First-principles data

O4PtSn (Cmmm, no. 65)
functional: BEEF-vdW
cell volume V: 145.1 Å³
number of atoms in the cell: 12

B2Ru2Th (Fddd, no. 70)
functional: PET-MAD-S 1.6 (machine-learned potential)
cell volume V (Z = 8): 588.1 Å³
volume per atom: 14.70 Å³

Be2GeN4Si (Pm, no. 6)
functional: r2SCANh
cell volume V (8 atoms): 69.44 Å³

Si4TaTi (F222, no. 22)
functional: PET-OMat-S (machine-learned potential)
cell volume V: 346.7 Å³
number of atoms in the cell: 24
volume per atom: 14.45 Å³